| compound | space group | system | theory | remark | result |
|---|---|---|---|---|---|
| tetragonal CdBe2HgTe4 (cadmium beryllium mercury telluride) | I-42m, tetragonal | - | DFT (r2SCAN) | - | hole effective mass m_h* harmonically averaged over directions 0.235 mₑ; Voigt–Reuss–Hill shear modulus 22.85 GPa; Young's modulus (Voigt–Reuss–Hill average) 59.33 GPa; C11 67.65 GPa; C12 37.44 GPa; C13 39.11 GPa |
| orthorhombic In3GaP4 (indium gallium phosphide) | Amm2, orthorhombic | +2.25% equibiaxial strain in (001), other strain components zero | GLLB-SC | - | hole effective mass m_h* harmonically averaged over directions 0.191 mₑ |
| rhombohedral Ra4As3PH4 | R3m, rhombohedral | - | DFT-PBEsol | - | hole effective mass m_h* harmonically averaged over directions 0.251 mₑ; Voigt–Reuss–Hill shear modulus 15.71 GPa; Young's modulus (Voigt–Reuss–Hill average) 40.17 GPa; C11 57.95 GPa; C12 21.34 GPa; C13 21.11 GPa |
| BeZnTe2 | I-42d | - | HLE16 | - | hole effective mass m_h* harmonically averaged over directions 0.352 mₑ |
| rhombohedral SrLa2TiO6 (strontium lanthanum titanium oxide) | R-3, rhombohedral | - | PBEsol+U | - | hole effective mass m_h* harmonically averaged over directions 1.527 mₑ |
| monoclinic ScAlCl6 (scandium aluminum chloride) | C2, monoclinic | - | r2SCAN+D3(BJ)-ATM+SOC | - | hole effective mass m_h* harmonically averaged over directions 1.636 mₑ |
| monoclinic HfZrPtS6 (hafnium zirconium platinum sulfide) | Cm, monoclinic | - | r2SCAN+rVV10 | - | hole effective mass m_h* harmonically averaged over directions 0.697 mₑ |
| InGa4PAs4 | R3m | - | DFT (r2SCAN) | - | hole effective mass m_h* harmonically averaged over directions 0.152 mₑ |
| trigonal RbCrS2O8 | P-3, trigonal | - | DFT-PBEsol | doubtful | hole effective mass m_h* harmonically averaged over directions 8.802 mₑ |
| trigonal Zr2SnS2Se4 | P3m1, trigonal | - | TASK | - | hole effective mass m_h* harmonically averaged over directions 0.339 mₑ |
| orthorhombic SrCa3Te2S2 | Cmmm, orthorhombic | - | DFT-PBEsol | - | hole effective mass m_h* harmonically averaged over directions 0.353 mₑ; Voigt–Reuss–Hill shear modulus 29.78 GPa; Young's modulus (Voigt–Reuss–Hill average) 73.61 GPa; ω_max(Γ) of the simulation cell 263.4 cm⁻¹; mixing energy relative to SrCa3S4 and SrCa3Te4 in the Cmmm structure 96.62 meV/atom; Poisson's ratio (Voigt–Reuss–Hill average) 0.236 |
| SrCa2Zr3N6 | C2/m | - | vdW-DF2 | - | hole effective mass m_h* harmonically averaged over directions 0.433 mₑ; mixing energy relative to CaZrN2 and SrZrN2 in the R-3m structure 13.26 meV/atom |